{"compound": "SnTiBr6", "space_group": "Fm-3m", "method": "HSE", "calculated Eg^dir [eV]": 2.216, "median photon energy of the optical transitions [eV]": 3.682}
{"compound": "Fe3Co4Ni16B6", "space_group": "F-43m", "method": "r²SCAN", "bulk modulus K [GPa]": 237}
{"compound": "orthorhombic TiBrI2", "space_group": "Ama2", "system": "under uniaxial strain of +3% in the [010] direction, other dimensions fixed", "method": "DFT-LDA", "remark": "doubtful: the k-mesh, or the interpolation on it, may be too coarse", "magnetic moment per atom [μB per atom]": 0.12}
{"compound": "monoclinic SrBiO3 (strontium bismuth oxide)", "space_group": "C2/c", "method": "r²SCAN", "energy above the convex hull [meV per atom]": 14, "cohesive energy [eV/atom]": 4.50, "calculated density [g cm⁻³]": 7.33, "spin-orbit-corrected formation energy per atom [eV/atom]": -1.885}
{"compound": "tetragonal TiIr2Ga intermetallic", "space_group": "I4/mmm", "system": "under uniaxial strain of -3% in the [001] direction", "method": "HSE12s", "calculated bandgap energy [eV]": 0.00}
{"compound": "tetragonal Ba3Bi2O7 (barium bismuth oxide)", "space_group": "I4/mmm", "system": "(103) facet, O termination above BiO", "method": "r²SCAN", "WF [eV]": 5.11}
{"compound": "C15H13N3OS2", "space_group": "P-1", "method": "r²SCAN+rVV10", "V/N [Å³ per atom]": 10.5}
{"compound": "NaLi3V4O12", "space_group": "C2", "method": "HSE", "calculated minimum direct energy gap [eV]": 4.73, "calculated Eg^SOC [eV]": 4.65}
{"compound": "HfAlC2", "space_group": "P4/mmm", "system": "-2.4% uniaxial strain along [001]", "method": "PET-MAD-S 1.6 (machine-learned potential)", "V/N [Å³ per atom]": 11.1}
{"compound": "CoPt3", "space_group": "C2/m", "method": "r²SCAN", "abs. cross section per particle volume (small sphere in water, 400–700 nm) [μm²/μm³]": 12, "abs. cross section per particle volume (small sphere in water, 700–1350 nm) [μm²/μm³]": 2.8}
{"compound": "Tl2TeSe4", "space_group": "C2/m", "method": "r²SCAN+rVV10", "CBM effective mass [m_e]": 0.23}
{"compound": "monoclinic Ba2Au6InGe (barium gold indium germanide)", "space_group": "C2/m", "method": "r²SCAN", "5p-projected electron count per Ba site in the occupied bands": 6.0, "Ba 5p-band center vs. EF (occupied states) [eV]": -14.07, "5d-projected electron count per Au site in the occupied bands": 9.7, "Au 5d-band center vs. EF (occupied states) [eV]": -4.60, "5s-projected electron count per In site in the occupied bands": 1.4, "In 5s-band center vs. EF (occupied states) [eV]": -6.21}